First-principles data

We ran r²SCAN+U on a substitutionally disordered alloy of Fe$_{1.75}$V$_{0.25}$O$_3$ (R$\bar{3}$c) and found that its mean nearest neighbour distances (V–O) is 2.02 Å and its mean nearest neighbour distances (Fe–O) is 2.04 Å.

We ran DFT-r2SCAN on a substitutionally disordered alloy of Ta$_{0.25}$Nb$_{0.75}$B$_2$ (P6/mmm) and found that its mean nearest neighbour distances (Nb–B) is 2.44 Å and its mean nearest neighbour distances (Ta–B) is 2.44 Å.

We ran DFT-r2SCAN on a substitutionally disordered alloy of Ni$_3$Pt$_{0.5}$Al$_{0.5}$ (Pm$\bar{3}$m) and found that its mean nearest neighbour distances (Ni–Pt) is 2.55 Å and its mean nearest neighbour distances (Ni–Al) is 2.51 Å.

When a substitutionally disordered alloy of BeSe$_{0.631}$Te$_{0.369}$ (F$\bar{4}$3m) is calculated with DFT-r2SCAN, the mean nearest neighbour distances (Be–Te) is 2.41 Å and the mean nearest neighbour distances (Be–Se) is 2.27 Å.